compound, symmetry, system, theory, remark, result
LaAu10Zn2, Fmmm, -, r²SCAN, -, free-carrier plasma frequency 4.19 eV; rms electron group velocity at EF 6.48 ×10⁵ m/s; ρ0λ product 19.4 ×10⁻¹⁶ Ω m²; plasma frequency along the direction where it is lowest 3.85 eV; Drude plasma energy (maximum over directions) 4.47 eV; product of bulk resistivity and mean free path (ρ0λ) along the optimal axis 17.8 ×10⁻¹⁶ Ω m²
K₂NaNpCl₆, P2₁/c, -, r2SCAN+rVV10, -, ΔE to next VB (same spin) 0.00 eV
TiPd₄Sn, C2/m, -, r²SCAN, -, formation enthalpy -0.57 eV atom⁻¹
Tl₂HfSi₃O₉, P6₃/m, -, r²SCAN, -, hull distance 0.0 meV atom⁻¹; cohesive energy 6.13 eV atom⁻¹; ρ_calc 6.24 g/cm3; formation energy with SOC -2.767 eV atom⁻¹
ScMn₂Si₂, I4/mmm, -, r²SCAN, -, maximum spin moment within an atomic sphere 2.35 μ_B
ordered Sr₁.₅Ca₀.₅SO, P4/mmm, -, SG4, -, ε∞ (isotropic average) 4.686; directionally averaged long-wavelength refractive index 2.165; optical birefringence (extraordinary minus ordinary) -0.011
ordered Mg₀.₂₅Zn₀.₇₅Se₀.₇₅Te₀.₂₅, Pmm2, -, GGA-PBEsol, -, lowest zone-centre optic mode frequency (negative when imaginary) 46.93 cm^-1
VRu₄Si₃, Im3̄m, "double counting: fixed, bands: pbesol, kelvin: 600", "PBEsol+DMFT at 600 K with a fixed double counting, paramagnetic", -, "DMFT bandgap Eg in the PM phase 0.0 eV; mass renormalisation factor within DMFT 1.57; γ per formula unit (DMFT) 14.1 mJ/(mol K²); DMFT long-time local moment along one axis in the paramagnetic state, maximum over sites 0.77 μ_B; maximum instantaneous local moment along a single axis (DMFT) 1.93 μ_B"
GaSeCl, Pmn2₁, -, r2SCAN+rVV10, -, "hole effective mass along [010] 0.97 m₀; hole effective mass along the a axis 1.7 m₀; c-axis hole mass mh,c 3.1 m₀"
Sc₆BiP₂S₃, C2/m, -, r²SCAN, -, unscreened free-carrier plasma energy ħω_p 3.32 eV; smallest eigenvalue of the unscreened plasma frequency tensor 2.34 eV; ħω of the lowest plasmon 18.08 eV; percentage of solar radiation absorbed by an opaque slab 57 %; fraction of daylight transmitted by a 10-nm-thick film 46 %; hyperbolic spectral bandwidth Δ(ħω) 0.00 eV
KUCl₄, C2/c, -, r2SCAN+U, -, m*_DOS (electrons) 2.9 m₀; conduction-band effective DOS at 300 K 1.2e+20 cm⁻³; gap to the next-higher conduction band in the same spin channel 1.32 eV; opposite-spin CB edge relative to the overall CB minimum 1.12 eV; effective hole mass 0.47 m₀; density of states effective mass of holes 2.2 m₀
Ag2HgSiSe2S2, Fmm2, -, r²SCAN, signs depend on the cell's orientation, d15 -24.1 pC/N; d24 17.5 pC/N; d31 1.7 pC/N; d32 3.7 pC/N; d33 -3.2 pC/N